Zn2CuPt in I4/mmm, tetragonal by r2SCAN+rVV10 -> cell volume 105.8 Å³, number of atoms in the cell 8, volume per atom 13.22 Å³
nickel oxide (NiO) in R-3m, rhombohedral by CHGNet 0.3.0 (machine-learned potential) -> cell volume (hexagonal axes) 56.56 Å³, number of formula units Z 3, volume per atom 9.426 Å³
RbSbO3 in R-3, rhombohedral by r2SCAN+rVV10 -> conventional cell volume (hexagonal axes) 489.6 Å³, number of formula units Z 6, volume per atom 16.32 Å³
FeCr3Mo2 in R-3m, rhombohedral by PET-OMat-S (machine-learned potential) -> unit-cell volume (hexagonal axes, Z = 3) 231.1 Å³, volume per atom 12.84 Å³